Simulation summary

When a (011) slab of AlOs2Ta5Zr4 [Amm2, orthorhombic] is calculated with r²SCAN, the surface energy is 2.32 J/m².
We ran r2SCAN+rVV10 on the (30-1) surface of TiNb2 [P21/m] and found that its surface energy is 2.59 J/m².
We ran r2SCAN+rVV10 on a (20-1) slab of monoclinic vanadium(IV) telluride [C2/m, monoclinic] and found that its surface energy is 0.23 J/m².
When a (001) slab of Ruddlesden–Popper Ti2Sr3O7 is calculated with r2SCAN+U, the surface energy is 0.74 J/m².
When the (010) surface of Sc2SeS2 [Immm] is calculated with r2SCAN+rVV10, the surface energy is 0.59 J/m².
When a (10-1) slab of RbCrO3Cl (rubidium chlorochromate) [P21/c, monoclinic] (terminated by Cl over a half-occupied layer of O, Cr (out of CrO), Rb (out of RbO), O (out of RbO), O (out of CrO), Cl, a half-occupied layer of O and CrO) is calculated with r²SCAN, the surface energy is 0.14 J/m².
We ran r²SCAN on the (001) surface of Li2In [Cmcm] (ending in Li2In over Li2In) and found that its surface energy is 0.78 J/m².
We ran r²SCAN on the (010) surface of AuSi2P3 [Cc] and found that its surface energy is 0.67 J/m².